Simulation summary

Q: What does r²SCAN + spin-orbit coupling give for Ba2Sn (#62) (remark: The undoped crystal's own electrons and holes change the coefficient by 10 μV/K or more up to 10¹⁹ per cm³ at 600 K and up to 10²⁰ at 900 K, and the second set's often at heavier doping and lower temperature too. Those values, of which some even have their sign reversed, hang on the gap, and on giving electrons and holes the same relaxation time. r2SCAN usually makes a gap too narrow. HSE06 gives these bands a gap of 0.38 eV)?
A: The undoped Seebeck coefficient (a, 300 K) is -258 μV/K, the undoped Seebeck coefficient (a, 600 K) is -120 μV/K, the undoped Seebeck coefficient (a, 900 K) is -113 μV/K, the undoped Seebeck coefficient (b, 300 K) is 44 μV/K and the undoped Seebeck coefficient (b, 900 K) is -37 μV/K.

Task: estimate the HSE06 + spin-orbit coupling result for CaGaSn (#194).
Answer: undoped Seebeck coefficient (300 K) -12 μV/K, undoped Seebeck coefficient (600 K) -24 μV/K and undoped Seebeck coefficient (900 K) -34 μV/K

Q: What does r²SCAN + spin-orbit coupling give for Ag2InBS4 (#82)?
A: The undoped Seebeck coefficient (a, 900 K) is -478 μV/K and the undoped Seebeck coefficient (c, 900 K) is -745 μV/K.

Q: What does HSE06 + spin-orbit coupling give for AuAlTe (#12)?
A: The undoped Seebeck coefficient (third, 300 K) is -44 μV/K, the undoped Seebeck coefficient (third, 600 K) is -83 μV/K and the undoped Seebeck coefficient (third, 900 K) is -117 μV/K.

Q: What does r²SCAN + spin-orbit coupling give for BaSrMgP2 (Cmc21)?
A: The undoped Seebeck coefficient (900 K) is -340 μV/K.

Q: What does HSE06 + spin-orbit coupling give for Na2OsO4 (#189) (remark: The electrons are so heavy that they may hop rather than move in bands, which the calculation assumes)?
A: The undoped Seebeck coefficient (c, 900 K) is 1032 μV/K.

Q: What does HSE06 + spin-orbit coupling give for CaCdPb (P-62m)?
A: The undoped Seebeck coefficient (a, 300 K) is -32 μV/K, the undoped Seebeck coefficient (a, 600 K) is -53 μV/K, the undoped Seebeck coefficient (a, 900 K) is -62 μV/K, the undoped Seebeck coefficient (c, 300 K) is -22 μV/K, the undoped Seebeck coefficient (c, 600 K) is -38 μV/K and the undoped Seebeck coefficient (c, 900 K) is -48 μV/K.